Simulation summary

| crystal | symmetry | functional | ratio of absorption cross-section to particle volume for a small sphere suspended in water at wavelengths of 400 to 700 nm [μm²/μm³] | ratio of absorption cross-section to particle volume for a small sphere suspended in water at wavelengths of 700 to 1350 nm [μm²/μm³] |
|---|---|---|---|---|
| hexagonal ZrBe2 | #191 | r2SCAN meta-GGA | 25 | 5.7 |
| monoclinic ScZr4Ti | #15 | r2SCAN meta-GGA | 13 | 4.1 |
| rhombohedral LaScTe2 | #166 | r2SCAN+rVV10 | 17 | 22 |
| tetragonal TiAu | #123 | r2SCAN meta-GGA | 20 | 7.0 |
| CuZnGaF6 | P-31c | r2SCAN meta-GGA | 2.7 | 1.8 |
| tetragonal YFeSb2 | #129 | r2SCAN meta-GGA | 15 | 5.8 |
| BaNi2Al3 | Cmcm | r2SCAN meta-GGA | 17 | 6.3 |
| TiMo2AlC2 | P63/mmc | r2SCAN meta-GGA | 11 | 5.2 |
| TiTa3Mo4 | P4/mmm | r2SCAN meta-GGA | 14 | 4.1 |
| monoclinic CaPt2Al3 | #12 | r2SCAN meta-GGA | 31 | 3.3 |
| orthorhombic Pr3NiGa10 | #47 | r2SCAN meta-GGA | 11 | 4.2 |
| tetragonal BaPd2GeSb | #129 | r2SCAN meta-GGA | 33 | 6.3 |